compound	symmetry	system	theory	remark	result
SrCdAsF	P4/nmm	-	r2SCAN+rVV10	-	density 5.88 g/cm3; formation energy with respect to competing phases 16 meV per atom; E_coh per atom 3.89 eV/atom
Sr2LaSbO6	Fm-3m, cubic	-	DFT (r2SCAN)	-	average Bader volume per Sr atom 19.0 Å^3; average Bader volume per La atom 16.9 Å^3; average Bader volume per Sb atom 8.6 Å^3; average Bader volume per O atom 15.6 Å^3
V3Sb(100) [Pm-3n] on PbS(100) [Fm-3m]	-	-	r2SCAN+rVV10	this method failed a lab check: work of separation	work of separation (WoS) 2.07 J/m²
ordered Mg0.5Cd0.25Zn0.25O	Pmmm, orthorhombic	-	hybrid DFT (HSE06)	-	calculated VBM–CBM gap 2.27 eV
HfSiP	P4/nmm, tetragonal	-	DFT (r2SCAN)	-	CIELAB lightness L* 70; a* coordinate in CIELAB color space 0.00; b* (CIELAB color) -8; C* 8
Rb2AuF5	P4/mmm	-	hybrid DFT (HSE06)	-	calculated direct gap Eg^dir 2.15 eV; calculated fundamental gap including spin–orbit effects 2.21 eV; calculated SOC-corrected minimum direct gap 2.21 eV
ScCrS3	R-3, rhombohedral	-	DFT (r2SCAN)	-	Sc root mean square displacement (1D RMSD) at 0 K 0.046 Å; Cr root mean square displacement (1D RMSD) at 0 K 0.041 Å; S root mean square displacement (1D RMSD) at 0 K 0.050 Å
Rb2SeS	Cmcm	-	r2SCAN+rVV10	-	energy offset between the first and second valence bands 0.13 eV
AuZn2Bi	P21/m, monoclinic	-	r2SCAN+rVV10	-	density 11.02 g/cm3; formation energy with respect to competing phases 28 meV per atom; E_coh per atom 2.55 eV/atom; DOS at the Fermi level 0.24 per eV per atom
MnFe3	I4/mmm, tetragonal	-	DFT (r2SCAN)	-	resistivity × MFP, worst axis 12.5 ×10⁻¹⁶ Ω m²; transport spin polarization 55 %
ordered Mg0.5Hg0.5S	C2/m, monoclinic	-	hybrid DFT (HSE06)	-	calculated VBM–CBM gap 2.62 eV
LiFeSiO4	Pc, monoclinic	-	r2SCAN+U	-	antiferromagnetic ordering temperature 16 K; T_MFA 27 K; Curie-Weiss temperature θCW -25 K; spin wave (SW) bandwidth WSW 2.8 meV; maximum magnon velocity v_max 2.1 km s⁻¹; lowest magnon velocity 0.36 km s⁻¹
NpAsS	P21/m	-	DFT (r2SCAN)	-	m(Np) 3.63 μ_B; m(S) -0.05 μ_B
Mo(100) [Im-3m] on GdInO3(10-10) [P63cm]	-	-	r2SCAN+rVV10	this method failed a lab check: work of separation	work of separation (WoS) 2.56 J/m²
TlSrAsS4	P21/m	-	hybrid DFT (HSE06)	-	calculated direct gap Eg^dir 2.75 eV; calculated fundamental gap including spin–orbit effects 2.49 eV; calculated SOC-corrected minimum direct gap 2.71 eV
Pd3Cu2Si	Cmmm, orthorhombic	-	DFT (r2SCAN)	-	unscreened plasma energy of the conduction electrons 5.79 eV; lowest of the three principal unscreened plasma energies 4.93 eV; lowest bulk plasmon energy 15.86 eV; Q_LSP (−ε′/ε″) at 633 nm 0.42; solar absorptance αs (opaque) 34 %; daylight transmission at 10 nm thickness 31 %
SrAu2In	R-3m, rhombohedral	-	DFT (LDA)	-	density of electronic states g(E) within roughly 0.2 eV on either side of the Fermi level 0.429 states/eV per atom; mean carrier speed at the Fermi energy 8.864 10⁵ m/s
ScVAsSe2	P2/m, monoclinic	-	r2SCAN+rVV10	the magnetic order is undecided	magnetization M 0.00 μB/atom
YCrSb3	Pbcm, orthorhombic	-	DFT (r2SCAN)	-	Cr-site μ_spin magnitude (incl. SOC) 3.15 μ_B
CuScHfSe4	Imma, orthorhombic	substitutional F impurity at the Se site (F(Se)), site 8i at 0.24 0.25 0.01, in the growth that favours it most	r2SCAN with HSE06 band edges	further charges may be stable	E_form (EF at midgap) 1.10 eV
Cs2S	Fm-3m	-	DFT (r2SCAN)	-	wavenumber of the lowest-lying optical phonon at the Brillouin zone centre (negative if imaginary) 62.78 cm-1; average lattice thermal conductivity at 300 K 1.514 W m⁻¹ K⁻¹; mean phonon thermal conductivity κph at 300 K, excluding phonon-isotope scattering 1.514 W m⁻¹ K⁻¹
K2BaPuF8	I-4m2, tetragonal	-	r2SCAN+U	-	average partial charge on potassium by Bader partitioning 0.90 e; average partial charge on barium by Bader partitioning 1.73 e; average partial charge on plutonium by Bader partitioning 2.79 e; average partial charge on fluorine by Bader partitioning -0.79 e
La2PdCu3Al4	P-4m2	neutral La-on-Pd antisite, 40-atom cell, from the pure elements	DFT (r2SCAN)	-	ΔEf 2.64 eV
CsUBr6	R-3m, rhombohedral	-	r2SCAN+U	-	separation of the two highest valence bands in the VBM spin channel 0.00 eV